{"formula": "Mg2TaO4", "sg": "P1", "xc": "r2SCAN", "E_hull (compound itself excluded from the hull) [meV/atom]": 86, "crystal binding energy relative to isolated atoms [eV per atom]": 6.16}
{"formula": "Zr₂TaWC₃N", "sg": "P3m1, No. 156", "xc": "r2SCAN", "remark": "with spin-orbit coupling", "E_hull (compound itself excluded from the hull) [meV/atom]": 83}
{"formula": "Mn₃Zn", "sg": "Cmcm, No. 63", "xc": "r2SCAN", "E_hull (compound itself excluded from the hull) [meV/atom]": 14, "DOS at the Fermi level [per eV per atom]": 0.49}
{"formula": "Bi12SiO20", "sg": "I-4", "xc": "HSE06", "remark": "with spin-orbit coupling", "E_hull (compound itself excluded from the hull) [meV/atom]": 43}
{"formula": "tantalum(IV) selenide", "sg": "R-3m, No. 166", "xc": "optB86b-vdW", "remark": "with spin-orbit coupling", "E_hull (compound itself excluded from the hull) [meV/atom]": 55}
{"formula": "TlBi₃Te₂I₆", "sg": "C2, No. 5", "xc": "r2SCAN+rVV10", "E_hull (compound itself excluded from the hull) [meV/atom]": 38}
{"formula": "Ti2VO5", "sg": "Cmcm", "xc": "r2SCAN+U", "E_hull (compound itself excluded from the hull) [meV/atom]": 31, "DOS at the Fermi level [per eV per atom]": 0.13}
{"formula": "rhombohedral diantimony tritelluride", "xc": "r2SCAN+D4", "E_hull (compound itself excluded from the hull) [meV/atom]": -36}
{"formula": "MnFe₃N₄", "sg": "P-4m2, No. 115", "xc": "r2SCAN", "E_hull (compound itself excluded from the hull) [meV/atom]": 30, "DOS at the Fermi level [per eV per atom]": 0.20}